DFT results

With r2SCAN meta-GGA, we obtain for rhombohedral BiMg$_{2}$RhO$_{6}$ (R3, no. 146) (remark: signs depend on the cell's orientation) a piezoelectric strain coefficient (d11) of 1.1 pC/N, a piezoelectric strain coefficient (d14) of 1.4 pC/N, a piezoelectric strain coefficient (d15) of 1.0 pC/N, a piezoelectric strain coefficient (d22) of -0.2 pC/N, a piezoelectric strain coefficient (d31) of 0.9 pC/N and a piezoelectric strain coefficient (d33) of 0.8 pC/N.

With r2SCAN+U and PBEsol+U, we obtain for tetragonal Cu$_{2}$FeSnS$_{4}$ (P$\bar{4}$2m, no. 111) (remark: signs depend on the cell's orientation) a piezoelectric strain coefficient (d14) of -2.7 pC/N and a piezoelectric strain coefficient (d36) of -2.9 pC/N.

With r2SCAN+rVV10 and r2SCAN, we obtain for triclinic ZnIn$_{2}$TeS$_{3}$ (P1, no. 1) (remark: signs depend on the cell's orientation) a piezoelectric strain coefficient (d11) of -2.8 pC/N, a piezoelectric strain coefficient (d12) of 1.2 pC/N, a piezoelectric strain coefficient (d13) of 0.9 pC/N, a piezoelectric strain coefficient (d14) of 6.3 pC/N, a piezoelectric strain coefficient (d15) of -0.9 pC/N and a piezoelectric strain coefficient (d16) of -0.5 pC/N.

With r2SCAN meta-GGA, we obtain for cubic Sr$_{4}$Sb$_{6}$O$_{19}$ (I23, no. 197) (remark: signs depend on the cell's orientation) a piezoelectric strain coefficient (d14) of -8.8 pC/N.

With r2SCAN meta-GGA, we obtain for ZnIn2GeO6 (R3) (remark: signs depend on the cell's orientation) a piezoelectric strain coefficient (d11) of -2.7 pC/N, a piezoelectric strain coefficient (d14) of 5.6 pC/N, a piezoelectric strain coefficient (d15) of -12.9 pC/N, a piezoelectric strain coefficient (d22) of -2.4 pC/N, a piezoelectric strain coefficient (d31) of -1.8 pC/N and a piezoelectric strain coefficient (d33) of -12.4 pC/N.

Calculations on orthorhombic La$_{3}$AlSe$_{6}$ (Cmc2$_{1}$, no. 36) with r2SCAN+rVV10 and r2SCAN (remark: signs depend on the cell's orientation) yield a piezoelectric strain coefficient (d15) of 3.0 pC/N, a piezoelectric strain coefficient (d24) of -2.1 pC/N, a piezoelectric strain coefficient (d31) of 0.0 pC/N, a piezoelectric strain coefficient (d32) of -1.8 pC/N and a piezoelectric strain coefficient (d33) of 0.1 pC/N.

Calculations on CdZn4O5 (I-4m2) with r2SCAN meta-GGA (remark: signs depend on the cell's orientation) yield a piezoelectric strain coefficient (d15) of -22.5 pC/N and a piezoelectric strain coefficient (d31) of -6.9 pC/N.

With r2SCAN meta-GGA, we obtain for monoclinic Cu$_{2}$Al$_{2}$Se$_{3}$S (C2, no. 5) (remark: signs depend on the cell's orientation) a piezoelectric strain coefficient (d14) of 0.1 pC/N, a piezoelectric strain coefficient (d16) of -0.9 pC/N, a piezoelectric strain coefficient (d21) of -0.9 pC/N, a piezoelectric strain coefficient (d22) of 0.6 pC/N, a piezoelectric strain coefficient (d23) of 0.9 pC/N and a piezoelectric strain coefficient (d25) of 0.3 pC/N.

With r2SCAN+U and HSE06, we obtain for triclinic CaY$_{3}$Ti$_{4}$O$_{12}$ (P1, no. 1) (remark: signs depend on the cell's orientation) a piezoelectric strain coefficient (d11) of -0.5 pC/N, a piezoelectric strain coefficient (d12) of 0.3 pC/N, a piezoelectric strain coefficient (d13) of -0.8 pC/N, a piezoelectric strain coefficient (d14) of 0.1 pC/N, a piezoelectric strain coefficient (d15) of 0.3 pC/N and a piezoelectric strain coefficient (d16) of 0.6 pC/N.

Calculations on triclinic ZnAl$_{2}$TeSe$_{3}$ (P1, no. 1) with r2SCAN+rVV10 and r2SCAN (remark: signs depend on the cell's orientation) yield a piezoelectric strain coefficient (d31) of -0.1 pC/N, a piezoelectric strain coefficient (d32) of 0.0 pC/N, a piezoelectric strain coefficient (d33) of -0.1 pC/N, a piezoelectric strain coefficient (d34) of -0.4 pC/N, a piezoelectric strain coefficient (d35) of -0.8 pC/N and a piezoelectric strain coefficient (d36) of 3.0 pC/N.

With r2SCAN+U and HSE06, we obtain for La3MnGa5O14 (P321) (remark: signs depend on the cell's orientation) a piezoelectric strain coefficient (d11) of -4.1 pC/N and a piezoelectric strain coefficient (d14) of 0.7 pC/N.

Calculations on orthorhombic Ba$_{2}$Y$_{3}$Si$_{2}$O$_{8}$F$_{5}$ (Pba2, no. 32) with r2SCAN meta-GGA (remark: signs depend on the cell's orientation) yield a piezoelectric strain coefficient (d15) of 6.0 pC/N, a piezoelectric strain coefficient (d24) of 3.5 pC/N, a piezoelectric strain coefficient (d31) of -1.0 pC/N, a piezoelectric strain coefficient (d32) of -4.5 pC/N and a piezoelectric strain coefficient (d33) of 8.7 pC/N.

Calculations on monoclinic Cu$_{2}$MgSiSe$_{2}$S$_{2}$ (C2, no. 5) with r2SCAN meta-GGA (remark: signs depend on the cell's orientation) yield a piezoelectric strain coefficient (d34) of 4.0 pC/N and a piezoelectric strain coefficient (d36) of 1.2 pC/N.